Computed values

DFT (r2SCAN) run on monoclinic caesium hydrogen sulphate finished: average second-order on-site IFC of Cs atoms = 31 N/m, average second-order on-site IFC of H atoms = 211 N/m, average second-order on-site IFC of S atoms = 1258 N/m, average second-order on-site IFC of O atoms = 393 N/m